First-principles data

compound & symmetry & theory & mean distance from Se to its nearest neighbour [Å] & mean distance from S to its nearest neighbour [Å] \\
\hline
Cd2 Cs2 Cu2 S3 Se1 & Cm & r2SCAN meta-GGA & 2.265 & 2.141 \\